Calculated properties

| crystal | space group | theory | lanthanum 5d density of states at the Fermi energy per eV per lanthanum atom | lanthanum 4f density of states at the Fermi energy per eV per lanthanum atom | cobalt 3d density of states at the Fermi energy per eV per cobalt atom | gallium 4s density of states at the Fermi energy per eV per gallium atom | gallium 4p density of states at the Fermi energy per eV per gallium atom |
|---|---|---|---|---|---|---|---|
| La₃CoGa₅ | #189 | r²SCAN | 0.67 | 0.075 | 0.94 | 0.035 | 0.47 |